DFT results

crystal  space group  functional  lowest Γ-point optical phonon frequency (r2SCAN, negative if imaginary) [cm^-1]  highest optical phonon frequency at the Gamma point calculated with r2SCAN without LO/TO splitting [cm^-1]  lowest phonon frequency at cell-doubling wave vectors from r2SCAN (negative values denote imaginary modes) [cm^-1]  frequency of the leading phonon instability in r²SCAN (negative, 0 if no mode is unstable) [cm^-1]  r²SCAN maximum phonon frequency ω_max [cm^-1]  first moment of the normalized r2SCAN phonon density of states [cm^-1]
HgCdSeS  R3m  r²SCAN, harmonic  27  247  15  0  273  132
Cr3Mo3N5  Cm  r²SCAN, harmonic  73  667  34  0  671  373
CrSn7O16  R-3  harmonic phonons (r²SCAN, with PBEsol+U's Born charges)  86  689  78  0  702  382
Sc3SnB  Pm-3m  r²SCAN, harmonic  126  485  79  0  580  246